r2SCAN meta-GGA run on Y2C [P63/mmc] finished: unit cell volume (Z = 2) = 140.1 Å³, volume per atom = 23.35 Å³
WC run on AlGaN2 [Cm] finished: unit cell volume = 264.8 Å³, number of formula units Z = 6
r2SCAN meta-GGA run on Sc8NiGa3 [P63mc] finished: unit cell volume = 481.2 Å³, number of formula units Z = 2
WC run on NaLuAs2O7 [C2] finished: unit cell volume = 310.6 Å³, number of atoms in the cell = 22
SevenNet-l3i5+D3(BJ) (machine-learned potential) run on BiScO3 [P3m1] finished: unit cell volume = 66.61 Å³, number of atoms in the cell = 5
r2SCAN meta-GGA run on Rb2Mg5Pb3 [I4/mmm] finished: unit cell volume (Z = 2) = 624.6 Å³
r2SCAN meta-GGA run on Ca3Pd12Bi [P4/mmm] finished: unit cell volume (16 atoms) = 273.9 Å³
optPBE-vdW run on Zr2AlSiGe [Imm2] finished: unit cell volume = 180.5 Å³, number of atoms in the cell = 10
r2SCAN meta-GGA run on ScIr2Si2 [I4/mmm] finished: unit cell volume (10 atoms) = 156.0 Å³
DFT (PBEsol) run on wurtzite MgO finished: unit cell volume = 47.32 Å³, number of formula units Z = 2
DFT (PBEsol) run on Yb2PdPtSb2 [P-4m2] finished: unit cell volume (Z = 1) = 138.4 Å³
DFT (PBEsol) run on V4Co3Pd3 [Pm] finished: unit cell volume = 124.9 Å³, number of formula units Z = 1
DFT (PBEsol) run on Hf3Au [Pm-3n] finished: unit cell volume (8 atoms) = 157.0 Å³
r2SCAN meta-GGA run on Sc4TlPbB6 [P3m1] finished: unit cell volume = 164.6 Å³, number of formula units Z = 1, volume per atom = 13.72 Å³
TPSS run on RuAl2 [I4/mmm] finished: unit cell volume = 82.97 Å³, number of formula units Z = 2, volume per atom = 13.83 Å³
HSE12 run on MnFeSi8 [Cmmm] (remark: doubtful) finished: unit cell volume = 286.9 Å³, number of atoms in the cell = 20
PBE+D3 run on InBi [Fm-3m] finished: unit cell volume = 247.1 Å³, number of atoms in the cell = 8
PBE+D3(BJ) run on HfTi2ZrS8 [P2/m] finished: unit cell volume (12 atoms) = 238.7 Å³
r²SCAN+U run on BaLaNiNbO6 [P21/m] finished: unit cell volume (Z = 2) = 264.0 Å³, volume per atom = 13.20 Å³
r2SCAN meta-GGA run on Ag2CdSiTe4 [I-42m] finished: unit cell volume = 505.1 Å³, number of formula units Z = 2
SevenNet-l3i5 (machine-learned potential) run on Ta2PtAl3 [P63/mmc] finished: unit cell volume (Z = 2) = 188.9 Å³
r²SCAN+D4 run on Li2BiSbS4 [Pmn21] finished: unit cell volume = 360.8 Å³, number of atoms in the cell = 16
optB88-vdW run on TiOCl [Pmmn] finished: unit cell volume = 97.74 Å³, number of atoms in the cell = 6
DFT (PBEsol) run on MgMnCo2 [R-3m] (remark: doubtful) finished: unit cell volume (hexagonal axes) = 142.0 Å³, number of formula units Z = 3